DFT results

- Mo5Si3 on CdTe(001): r²SCAN interfacial energy 1.58 J/m2
- Mo/GaP(001) stack: r²SCAN interfacial energy 1.27 J/m2
- NiGe on BAs(001): r²SCAN interfacial energy 1.04 J/m2
- Ag/InGaAs2(110) stack: r²SCAN interfacial energy 0.719 J/m2
- Ti5Si3/SiGe(001) stack: r²SCAN interfacial energy 1.22 J/m2
- ScRh/CdS(0001) stack: r²SCAN interfacial energy -0.29 J/m2
- TiB2 on β-Ga2O3(001): r²SCAN interfacial energy 1.78 J/m2
- TiSi/4H-SiC(000-1) stack: r²SCAN interfacial energy 1.87 J/m2
- Ta3B4/ZnSe(110) stack: r²SCAN interfacial energy 1.92 J/m2
- Hf on β-Ga2O3(001): r²SCAN interfacial energy -5.80 J/m2
- ZrMo2/ZnO(10-10) stack: r²SCAN interfacial energy -1.81 J/m2
- Na/CdS(000-1) stack: r²SCAN interfacial energy -2.72 J/m2